arsenic pentasulfide (As2S5) [C2/c] | r2SCAN with spin–orbit coupling | Seebeck coefficient along the maximum-conductivity direction at zero doping and T = 900 K -45 μV/K | intrinsic thermopower along the second most conductive direction at 900 K -218 μV/K | intrinsic S at T = 900 K along the principal axis with the smallest σ -279 μV/K
Rb3K2InCl6 [C2/m] | r2SCAN+rVV10 | electron mass parallel to the b-axis 0.49 m_0 | electron effective mass m_e* along the c direction 0.73 m_0 | conduction-band effective mass along the bc-plane normal 16 m_0
Al2Sn2O7 [C2/c] | r²SCAN | net spin moment 0.00 μB per atom
BaIrSiO6 [P312], +2% uniaxial strain along [11-20] | SevenNet-l3i5 (machine-learned potential) | min. optical phonon freq. at Γ (imag. as negative) 82.93 cm-1
(010)-oriented lutetium nickelate perovskite surface [P2_1/c], outermost layer 2 O, subsurface Lu | r²SCAN | local moment on the nickel atoms nearest the surface 0.86 Bohr magnetons
Y3InO6 [R-3], partner: Ag(001), face: (2 1 4) | a learned potential, on a structure that it relaxed and DFT didn't | MLIP work of adhesion W_ad with Ag(001) (MLIP-relaxed structure, no DFT relaxation) 0.78 J m-2 | wetting ratio with Ag(001) from a machine-learned potential (structure relaxed with that potential, not with DFT) 0.30 | γ_int with Ag(001) (MLIP energy and relaxation, not DFT-relaxed) 2.01 J m-2
Ga3B2P5 [Imm2] | r2SCAN+rVV10 | volume per atom 16.4 A^3/atom
CoPt3 [P4/mmm] | r²SCAN (remark: metallic, and in good metals electrons carry most of the heat) | bulk-to-shear modulus ratio 2.61 | longitudinal sound velocity v_L 4.52 km/s | transverse wave speed c_T 2.28 km/s | average speed of sound 2.55 km/s | Θ_D 313 K | minimum lattice thermal conductivity κ_min 0.86 W/m-K
K2TlLaO4 [P2/m] | r²SCAN | average Bader volume of K 18.9 Å³ | average Bader volume of Tl 17.6 Å³ | average Bader volume of La 18.6 Å³ | average Bader volume of O 15.8 Å³
MgMnSnO4 [Imma] | r2SCAN+U shifted to the HSE06 gap | theoretical absorption onset relative to the band gap 1.80 eV | direct absorption onset at α = 10 μm⁻¹ 5.12 eV | coefficient of direct absorption for 589 nm light 0.18 per μm | limiting efficiency of a 0.5-micrometre-thick solar cell based on the direct absorption spectrum 5.9 %
ScTiAg4 [P4/mmm] | r²SCAN | maximum spin moment within an atomic sphere 0.73 Bohr magnetons
ScZrRuCo [F-43m], on the lattice of ScZrRuIr | r²SCAN | average nearest-neighbor distance 2.804 Å | average of the 8 shortest interatomic distances from the Co site 2.804 Å